Calculated properties

Formula	Method	Result
SrBi2O4(100) (C2/m)/TiO2(101) (I4_1/amd)	r2SCAN+rVV10 with HSE06 band edges	valence-band offset (SrBi2O4 minus TiO2) 0.913 eV; conduction-band offset (SrBi2O4 minus TiO2) 0.854 eV
ZnSe(110) (F-43m)/AlGaN2(100) (Pmc2_1) [wurtzite (11-20)]	r2SCAN+rVV10 with HSE06 band edges	valence-band offset (ZnSe minus AlGaN2) 0.677 eV; conduction-band offset (ZnSe minus AlGaN2) -1.37 eV
BaTiO3(11-20) (R3m)/InN(11-20) (P6_3mc)	r2SCAN+rVV10 with HSE06 band edges	valence-band offset (BaTiO3 minus InN) -2.08 eV; conduction-band offset (BaTiO3 minus InN) 0.90 eV
As2Te3(100) (C2/m)/ZrCl2(0001) (R3m)	r2SCAN+rVV10 with HSE06 band edges	valence-band offset (As2Te3 minus ZrCl2) -0.392 eV; conduction-band offset (As2Te3 minus ZrCl2) -1.09 eV